Calculated properties

compound & symmetry & system & measured & theory & remark & result \\
\hline
PdHf2 & #139 & - & - & revPBE & - & lowest optical phonon at the zone centre (negative if imaginary) 108.0 cm⁻¹ \\
CoAgBaF6 & #82 & - & - & r2SCAN+U & - & formation energy -2.6 eV/atom \\
anti-Ruddlesden-Popper Sr4Sb2O & #139 & +2.25% [100]/[001] shear strain & - & PBEsol & doubtful & mean electronic relative permittivity 9.689; long-wavelength refractive index (mean over directions) 3.113 \\
B2 ScRu & Pm-3m & - & - & PBEsol & doubtful: the k-mesh, or the interpolation on it, may be too coarse & resistivity at 300 K 8 μΩ cm \\
lead metasilicate & #62 & - & - & HSE06 & - & computed band gap 4.5 eV \\
TiMoN2 & #187 & - & - & PBEsol & - & density of states within about 0.2 eV of the Fermi level 0.578 states/eV per atom; mean Fermi velocity 2.717 10⁵ m/s; shear modulus (Hill average) 170.0 GPa; Young's modulus (Hill average) 435.2 GPa; elastic constant C11 574.3 GPa; elastic constant C12 224.7 GPa \\
RbHoO2 & R-3m & - & - & r2SCAN & 4f moments left out & magnetic moment 0.0 μB/atom \\
B2 LaMg & Pm-3m & - & - & PBEsol, fully quasi-harmonic & - & mean linear thermal expansion at 300 K in the full quasi-harmonic approximation by PBEsol 13.7 10⁻⁶/K \\
ZnCuCaP2 & #10 & - & - & r2SCAN+rVV10 & - & magnetic moment 0.0 μB/atom \\
RbIrSi & P4/nmm & - & - & r2SCAN & - & magnetic moment 0.0 μB/atom \\
KTlBi2S4 & P2/m & - & - & r2SCAN, averaged at 300 K & - & mean hole mass 0.28 mₑ \\
SbGaSe2Te & #160 & atomically thin sheet, 2-layer slab & - & PBE+D4 & - & cleavage energy 0.5 J/m2 \\
ZnCu2O4 & #227 & double counting: following, kelvin: 600 & - & PBEsol+DMFT at 600 K with no U on the anions & - & magnetic ions' share of the states at the poorer edge of the gap by DMFT, taken as 0 if there is no gap or a wide band sets it 0.0 % \\
beta-cristobalite silica & #122 & - & SiO2 (amorphous, fused quartz): shear modulus 31.2 GPa (298 K), longitudinal speed of sound 5.96 km/s (isotropic glass); SiO2 (amorphous, vitreous): Young's modulus 73 GPa (298 K), Poisson's ratio 0.17 (298 K) & PBEsol & - & shear modulus (Hill average) 27.65 GPa; Young's modulus (Hill average) 57.66 GPa; energy relative to the P3121 structure -3.96 meV/atom; Poisson's ratio (Hill average) 0.043; longitudinal speed of sound in a polycrystal 5.169 km/s \\
Sn3Au & #221 & - & - & r2SCAN & doubtful & density of states within about 0.2 eV of the Fermi level 0.345 states/eV per atom \\
Al3Mn5Ca2 & #139 & - & - & r2SCAN & - & volume 20 Å³/atom \\